Computed values

[r2SCAN] ScCuIn (Pmma): absorption cross section per unit volume of a small sphere in water from 400 to 700 nm = 16 μm²/μm³, absorption cross section per unit volume of a small sphere in water from 700 to 1350 nm = 4.5 μm²/μm³
[r2SCAN] Cu4AuAl (C2/m): absorption cross section per unit volume of a small sphere in water from 400 to 700 nm = 27 μm²/μm³, absorption cross section per unit volume of a small sphere in water from 700 to 1350 nm = 1.2 μm²/μm³